Computed values

According to r²SCAN+rVV10, MgAl2O4 (110) on Ba2MgWO6 (110) has an interfacial work of separation of 1.42 J/m2, a shortest interatomic distance across the interface of 1.97 Å and an interface dipole of 1.16 eV.

According to r²SCAN+rVV10, I41/amd Sn(100) on Pnma Ni2Ge(001) has an interfacial work of separation of 2.95 J/m2, a shortest interatomic distance across the interface of 2.47 Å and a ΔΦ (film relative to the substrate) of -0.665 eV.

At the r²SCAN+rVV10 level, Na (110) on GdVO4 (100) (remark: this method failed a lab check: work of separation) shows an interfacial work of separation of 0.830 J/m2.

According to r²SCAN+rVV10, CsO (010) on InP (111)B has an interfacial work of separation of 0.739 J/m2, a shortest interatomic distance across the interface of 2.11 Å and an interface dipole of -1.65 eV.

At the r²SCAN+rVV10 level, Pm-3m ZrRh3(100) on I4/mmm MoSi2(001) shows an interfacial work of separation of 5.52 J/m2, a shortest interatomic distance across the interface of 2.22 Å and a ΔΦ (film relative to the substrate) of 0.17 eV.

At the r²SCAN+rVV10 level, SrAgP (10-12) on tetragonal GeO2 (100) shows an interfacial work of separation of 1.13 J/m2, a shortest interatomic distance across the interface of 2.36 Å and an interface dipole of -2.30 eV.

According to r²SCAN+rVV10, Fm-3m DyH2(111) on C2/c SrSiO3(10-1) (remark: this method failed a lab check: work of separation) has an interfacial work of separation of 0.71 J/m2.

At the r²SCAN+rVV10 level, TaSb2 (20-1) on TiC (100) shows an interfacial work of separation of 1.42 J/m2, a shortest interatomic distance across the interface of 2.19 Å and a ΔΦ (film relative to the substrate) of 0.278 eV.

According to r²SCAN+rVV10, ScPt (110) on SrSnO3 (001) (remark: this method failed a lab check: work of separation) has an interfacial work of separation of 2.83 J/m2.

At the r²SCAN+rVV10 level, PrMg (100) on Al5C3N (0001) (remark: this method failed a lab check: work of separation) shows an interfacial work of separation of 1.15 J/m2.

At the r²SCAN+rVV10 level, V2B3 (010) on ZrTe (10-10) shows an interfacial work of separation of 1.76 J/m2, a shortest interatomic distance across the interface of 2.56 Å and a ΔΦ (film relative to the substrate) of -0.53 eV.

According to r²SCAN+rVV10, Bi2SiO5 (110) on MgGeP2 (110) has an interfacial work of separation of 1.42 J/m2, a shortest interatomic distance across the interface of 1.87 Å and an interface dipole of -2.00 eV.

According to r²SCAN+rVV10, Al (111) in contact with RuO2 (110) (remark: this method failed its lab check) has an interfacial work of separation of 3.30 J/m2, a min(W_sep, 2γ_metal) of 2.06 J/m2 and a Young–Dupré contact angle of 0 °.

According to r²SCAN+rVV10, trigonal La2O3 (0001) on SrWO4 (112) has an interfacial work of separation of 1.19 J/m2, a shortest interatomic distance across the interface of 2.15 Å and an interface dipole of -0.717 eV.

At the r²SCAN+rVV10 level, CaF2 (110) on Ho2O3 (110) shows an interfacial work of separation of 2.11 J/m2, a shortest interatomic distance across the interface of 2.21 Å and an interface dipole of -0.09 eV.

At the r²SCAN+rVV10 level, Fd-3m Bi2Sn2O7(110) on P3121 Te(10-10) shows an interfacial work of separation of 0.30 J/m2, a shortest interatomic distance across the interface of 2.89 Å and an interface dipole of 0.48 eV.

At the r²SCAN+rVV10 level, TiO2 (101) [I41/amd] on HfSe3 (001) shows an interfacial work of separation of 0.30 J/m2, a shortest interatomic distance across the interface of 3.09 Å and an interface dipole of 0.34 eV.

At the r²SCAN+rVV10 level, Pt (110) on Gd2O3 (110) (remark: this method failed a lab check: work of separation) shows an interfacial work of separation of 2.07 J/m2.

According to r²SCAN+rVV10, P63/mmc La(0001) on I4/mmm Ca4Bi2O(001) (remark: this method failed a lab check: work of separation) has an interfacial work of separation of 0.94 J/m2.

At the r²SCAN+rVV10 level, Rh (100) on orthorhombic CsPbBr3 (010) (remark: this method failed a lab check: work of separation) shows an interfacial work of separation of 1.35 J/m2.

According to r²SCAN+rVV10, C2/m CuAl(10-1) on I41md NbP(101) has an interfacial work of separation of 2.57 J/m2, a shortest interatomic distance across the interface of 2.23 Å and a ΔΦ (film relative to the substrate) of 0.00 eV.

At the r²SCAN+rVV10 level, Cmc21 WP2(021) on P42/mnm MgH2(110) (remark: this method failed a lab check: work of separation) shows an interfacial work of separation of 0.762 J/m2.

At the r²SCAN+rVV10 level, AlGa3N4 (010) [wurtzite (11-20)] on YOF (0001) shows an interfacial work of separation of 0.710 J/m2, a shortest interatomic distance across the interface of 1.75 Å and an interface dipole of 1.14 eV.

At the r²SCAN+rVV10 level, SrBi2O4 (100) on ScAlN2 (110) [wurtzite (10-10)] shows an interfacial work of separation of 1.03 J/m2, a shortest interatomic distance across the interface of 1.87 Å and an interface dipole of -0.75 eV.